{"formula": "Hf2ZrW3N6", "sg": "P-62m", "xc": "PET-OMat-S (machine-learned potential)", "bulk modulus B [GPa]": 299}
{"formula": "Cs4RbKBi2", "sg": "P-6m2", "xc": "r2SCAN+rVV10", "me* (∥ ab) [m₀]": 0.18, "electron mass parallel to the c-axis [m₀]": 0.15}
{"formula": "tetragonal SrGa₂Al₂", "sg": "P4/nmm", "xc": "r²SCAN", "mean net atomic charge of Sr from Bader analysis [e]": 1.35, "mean net atomic charge of Ga from Bader analysis [e]": -1.61, "mean net atomic charge of Al from Bader analysis [e]": 0.94}
{"formula": "Sr2IrRuFe2Ge4", "sg": "C222", "xc": "PBEsol+DMFT", "maximum PM-phase persistent d-shell moment [μ_B]": 1.539, "maximum equal-time d-shell moment [μ_B]": 2.190, "quasiparticle mass renormalization": 2.747}